DFT results

| Formula | Space group | Functional | Remark | Result |
|---|---|---|---|---|
| CaO$_7$Ti$_2$Zr | P-1 | r2SCAN | - | energy above hull 0.0 meV/atom; cohesive energy 6.87 eV/atom; density 4.44 g/cm³ |
| BaPrAlSe4 | P21/m | r2SCAN+rVV10 | 4f levels left out | energy above hull 12 meV/atom; density 5.16 g/cm³ |
| As$_2$HgS$_4$ | C2/m | r2SCAN+rVV10 | - | energy above hull 59 meV/atom; cohesive energy 2.87 eV/atom; density 5.04 g/cm³; formation energy with spin-orbit coupling -0.135 eV/atom |
| Na$_2$S$_6$Sc$_2$Zr | C2/m | r2SCAN | - | energy above hull 0.0 meV/atom; cohesive energy 5.02 eV/atom; density 2.89 g/cm³ |
| KNbO$_6$Y$_2$ | C2/m | r2SCAN | - | energy above hull 13 meV/atom; cohesive energy 6.57 eV/atom; density 4.84 g/cm³ |
| C$_{22}$H$_8$I$_2$O$_2$ | P2$_1$/c | r2SCAN+rVV10 | - | energy above hull 214 meV/atom; cohesive energy 5.81 eV/atom; density 2.43 g/cm³; formation energy with spin-orbit coupling -0.016 eV/atom |
| InCr2VO6 | R3 | r2SCAN+U | - | energy above hull 40 meV/atom; density 5.77 g/cm³ |
| BiSbSe$_2$Te | R3m | r2SCAN+rVV10 | - | energy above hull 0.0 meV/atom; cohesive energy 2.97 eV/atom; density 6.83 g/cm³; formation energy with spin-orbit coupling -0.265 eV/atom |
| Cl$_6$Fr$_2$GdRb | Fm-3m | r2SCAN+rVV10 | - | energy above hull 25 meV/atom; density 4.05 g/cm³; formation energy with spin-orbit coupling -2.477 eV/atom |
| C$_{10}$H$_{12}$I$_2$N$_2$ | P-1 | r2SCAN+rVV10 | - | energy above hull 164 meV/atom; cohesive energy 4.64 eV/atom; density 2.30 g/cm³; formation energy with spin-orbit coupling -0.114 eV/atom |
| BiCl$_2$KO$_4$S | P2$_1$2$_1$2$_1$ | r2SCAN | - | energy above hull 0.0 meV/atom; cohesive energy 3.87 eV/atom; density 3.85 g/cm³; formation energy with spin-orbit coupling -1.588 eV/atom |
| Cl$_5$NSi$_2$ | P2$_1$/c | r2SCAN+rVV10 | - | energy above hull 30 meV/atom; cohesive energy 4.07 eV/atom; density 2.01 g/cm³ |
| GaO$_6$PtTa | P4$_2$nm | r2SCAN | - | energy above hull 27 meV/atom; cohesive energy 5.70 eV/atom; density 9.19 g/cm³; formation energy with spin-orbit coupling -1.983 eV/atom |
| FeMn$_2$O$_6$W | P1 | r2SCAN+U | - | energy above hull 33 meV/atom; density 6.53 g/cm³ |
| CdGeNa$_2$Se$_4$ | C2 | r2SCAN+rVV10 | - | energy above hull 20 meV/atom; cohesive energy 3.14 eV/atom; density 4.38 g/cm³ |
| RaIrF6 | R-3m | r2SCAN | - | energy above hull 0.0 meV/atom; cohesive energy 4.44 eV/atom; density 7.10 g/cm³; formation energy with spin-orbit coupling -2.729 eV/atom |